Task: estimate the r²SCAN result for hexagonal RbIF2 [P63/mmc, hexagonal].
Answer: unit-cell volume 230.4 Å³ and number of atoms in the cell 8

Task: estimate the r²SCAN+U result for tetragonal magnesium metavanadate (MgV2O6) [I4/mmm, tetragonal].
Answer: unit-cell volume (Z = 4) 991.8 Å³